Q: What does DFT-r2SCAN give for ordered SrZn1.5Hg0.5Al2 (space group Amm2, No. 38)?
A: The average bond length from Hg to its 5 closest atoms is 2.741 Å.